Computed values

| Crystal | Symmetry | Case | Method | Transition level above valence band (+2/+1) [eV] | Transition level below conduction band (+2/+1) [eV] | Transition level above valence band (+1/0) [eV] | Transition level below conduction band (+1/0) [eV] |
|---|---|---|---|---|---|---|---|
| Ga4AsP3 | P-43m | As on Ga's site | DD-RSH-CAM | 0.80 | 1.16 | 1.18 | 0.78 |